crystal	symmetry	case	method	remark	largest ratio of power factor to scattering time at 300 K [×10¹⁰ W/(m K² s)]	largest ratio of power factor to scattering time at 600 K [×10¹⁰ W/(m K² s)]	largest ratio of power factor to scattering time at 900 K [×10¹⁰ W/(m K² s)]
AuLaBaSe2S	Cmcm, No. 63	electron carriers	r²SCAN with spin–orbit coupling	-	8.1	20	33
K2PdS2	Immm	electrons	HSE06 with spin–orbit coupling	-	25	49	71
TiBa2S4	P21/m, No. 11	electron carriers	r²SCAN with spin–orbit coupling	-	7.9	12	14
NiSrC2	Amm2, No. 38	hole transport	HSE06 with spin–orbit coupling	-	7.2	24	43
SnGa4S7	Pc, No. 7	electron carriers	r²SCAN with spin–orbit coupling	-	5.7	16	24
La2SiO5	P21/c	electrons	r²SCAN with spin–orbit coupling	The electrons are so heavy that they may hop rather than move in bands, which the calculation assumes	2.9	3.2	3.0
BeCdSn2As4	I-4	holes	r²SCAN with spin–orbit coupling	The undoped crystal's own electrons and holes change the coefficient by 10 μV/K or more up to 10¹⁸ per cm³ at 600 K and up to 10¹⁹ at 900 K, and the second set's often at heavier doping and lower temperature too. Those values, of which some even have their sign reversed, hang on the gap, and on giving electrons and holes the same relaxation time. r2SCAN usually makes a gap too narrow. HSE06 gives these bands a gap of 0.77 eV	8.0	30	58
HgP2	P63/mmc, No. 194	hole transport	HSE06 with spin–orbit coupling	-	26	88	160
AuLa4LiO8	Cmmm, No. 65	electron carriers	r²SCAN with spin–orbit coupling	-	9.3	17	24
BaSb2B4O12	C2/c	electrons	HSE06 with spin–orbit coupling	-	3.3	9.6	15
rhombohedral BiBa2SbO6	-	electron carriers	HSE06 with spin–orbit coupling	-	9.8	32	54
NiSi64	P-43m, No. 215	electron carriers	r²SCAN with spin–orbit coupling	The undoped crystal's own electrons and holes change the coefficient by 10 μV/K or more up to 10¹⁸ per cm³ at 600 K and up to 10¹⁹ at 900 K, and the second set's often at heavier doping and lower temperature too. Those values hang on the gap, and on giving electrons and holes the same relaxation time. HSE06 gives these bands a gap of 0.98 eV	6.9	19	38